First-principles data

Within r2SCAN, Rh3In5GaTe (Fmm2) is found to have a volume of the conventional unit cell (80 atoms) of 1618 Å³.

In3HfSc2 (P4/mmm) was studied in PBEsol, where its unit cell volume equals 127.4 Å³ and its number of atoms in the cell equals 6.

Within r2SCAN+rVV10, ZrTeSe (P21/m) is found to have a volume of the conventional unit cell of 173.2 Å³ and a number of atoms in the cell of 6.

MnMgCs2F6 (R-3m) was studied in r2SCAN+U, where its volume of the unit cell (hexagonal axes) equals 987.6 Å³, its number of formula units Z equals 6 and its volume per atom equals 16.46 Å³.

Within PBE, Cr3CsSe3S2 (P21/m) is found to have a unit-cell volume (Z = 2) of 394.9 Å³.

BiSbS3 (Pnma) was studied in PBE+D3(BJ), where its unit-cell volume (20 atoms) equals 477.3 Å³.

K2H2S (C2/c) was studied in r2SCAN+SOC, where its conventional cell volume equals 410.2 Å³, its number of formula units Z equals 4 and its volume per atom equals 20.51 Å³.

Within SevenNet-0+D3(BJ) (machine-learned potential), Cd2MgCl6 (P-31m) is found to have a unit cell volume (9 atoms) of 222.3 Å³.

Within HSE06, ZnPt2ScCa (I-4m2) is found to have a unit cell volume of 204.3 Å³, a number of formula units Z of 2 and a volume per atom of 20.43 Å³.

Within r2SCAN+rVV10, KB2PO6 (Cc) is found to have a unit-cell volume of 541.2 Å³, a number of atoms in the cell of 40 and a volume per atom of 13.53 Å³.

AlAuNiZr (P-3m1) was studied in HSE12s+SOC, where its unit cell volume equals 130.6 Å³ and its number of formula units Z equals 2.

Within HSE06, Al2AgLiSe4 (I-4) is found to have a cell volume V of 384.0 Å³ and a number of formula units Z of 2.

PtYSb (P63mc) was studied in r2SCAN, where its unit cell volume equals 134.8 Å³ and its number of atoms in the cell equals 6.

Al2Ir2CoTi2Li (P-4m2) was studied in r2SCAN, where its volume of the conventional unit cell (Z = 1) equals 109.7 Å³ and its volume per atom equals 13.71 Å³.

CuCoTi6 (I4/mmm) was studied in EAM (force field), where its volume of the conventional unit cell (16 atoms) equals 257.9 Å³ and its volume per atom equals 16.12 Å³.

Within PBEsol, HfWO4 (Cmmm) is found to have a unit-cell volume of 141.9 Å³ and a number of formula units Z of 2.

Within r2SCAN, BaIr2Cd5 (Immm) is found to have a unit-cell volume of 381.1 Å³ and a number of formula units Z of 2.

AlMo2Ni3 (P4/mmm) was studied in HSE06, where its unit-cell volume equals 74.14 Å³ and its number of formula units Z equals 1.

InLaLi2Te4 (P2/m) was studied in r2SCAN, where its cell volume V (Z = 1) equals 238.7 Å³.

Within r2SCAN+rVV10, RuTlCsBr6 (P312) is found to have a unit cell volume (Z = 1) of 335.3 Å³.

Within PBEsol, FeLaSi (P4/nmm) is found to have a unit cell volume (6 atoms) of 115.0 Å³.

Within r2SCAN, Au2PdO4 (P4/ncc) is found to have a conventional cell volume (28 atoms) of 359.5 Å³.

BiTiLa2O6 (P4/mmm) was studied in WC, where its unit-cell volume (10 atoms) equals 147.4 Å³ and its volume per atom equals 14.74 Å³.

TeClF3 (P41) was studied in r2SCAN+rVV10, where its conventional cell volume equals 432.4 Å³ and its number of formula units Z equals 4.